Sc₉Ni₅Ge₈ (scandium nickel germanide) (Immm, no. 71)
functional: r2SCAN meta-GGA
3d-projected electron count per Sc site in the occupied bands: 1.9
band center ε_3d − EF of occupied Sc states: -1.89 eV
3d-projected electron count per Ni site in the occupied bands: 8.9
band center ε_3d − EF of occupied Ni states: -2.09 eV
4s-projected electron count per Ge site in the occupied bands: 1.4
band center ε_4s − EF of occupied Ge states: -9.09 eV